{"compound": "X2-Lu2SiO5", "space_group": "C2/c, no. 15", "method": "r2SCAN", "unit cell volume (64 atoms) [Å³]": 819.2, "volume per atom [Å³]": 12.80}
{"compound": "TiZrO4", "space_group": "Cmmm", "method": "MACE-MPA-0 (machine-learned potential)", "unit cell volume [Å³]": 143.8, "number of formula units Z": 2}
{"compound": "CsGeBrCl2", "space_group": "P4/mmm, no. 123", "method": "PBE", "unit cell volume [Å³]": 160.0, "number of formula units Z": 1, "volume per atom [Å³]": 32.01}
{"compound": "Ir4ZnGa3", "space_group": "P4/mmm", "method": "PET-MAD-S 1.6 (machine-learned potential)", "unit cell volume (Z = 1) [Å³]": 109.3}
{"compound": "Ti3VCN3", "space_group": "R3m", "method": "PET-MAD-S 1.6 (machine-learned potential)", "unit cell volume (hexagonal axes, 24 atoms) [Å³]": 226.7}
{"compound": "NbTiGe", "space_group": "I4/mmm, no. 139", "method": "SOGGA11", "unit cell volume [Å³]": 204.5, "number of atoms in the cell": 12}
{"compound": "MgSnO2", "space_group": "P21/m", "method": "revPBE+D3(BJ)", "unit cell volume (8 atoms) [Å³]": 122.6}
{"compound": "FeCo4Pt", "space_group": "P6/mmm, no. 191", "method": "MACE-MPA-0 (machine-learned potential)", "unit cell volume (6 atoms) [Å³]": 73.44, "volume per atom [Å³]": 12.24}